[r²SCAN+U+rVV10] Mn3ZnO7 (space group R-3): formation energy = -1.81 eV per atom
[r2SCAN] Nb2Ta8Hf (space group C2/m): bulk modulus = 182 GPa
[r²SCAN+rVV10] Nb(110) in contact with Sn-ended Ti2SnC(0001): work of separation = 3.65 J/m², work of adhesion (at most twice the metal's surface energy) = 3.65 J/m², contact angle = 61.9 degrees, spacing = 2.38 Å
[HSE06] SnCuLa3Se7 (space group P63), La vacancy defect (remark: further charges may be stable): transition level above valence band (+1/-2) = 0.59 eV, transition level below conduction band (+1/-2) = 1.59 eV, transition level above valence band (-2/-3) = 0.94 eV, transition level below conduction band (-2/-3) = 1.24 eV
[r2SCAN] KAsP2O8 (space group R-3): formation energy = -2.05 eV per atom
[r2SCAN] Ga2SrAs2(101) slab (space group P2/m), top layer Sr, then Ga: outer atoms move out from slab middle (Sr) = -0.16 Å
[r2SCAN] Au8Ag3Sr3 (space group Immm): colour CIELAB (L*) = 82, colour CIELAB (a*) = 2, colour CIELAB (b*) = 11, colour CIELAB (C*) = 12
[r2SCAN] RhNiNb (space group Amm2): mean Bader basin volume (Nb) = 12.8 Å³, mean Bader basin volume (Ni) = 12.6 Å³, mean Bader basin volume (Rh) = 16.8 Å³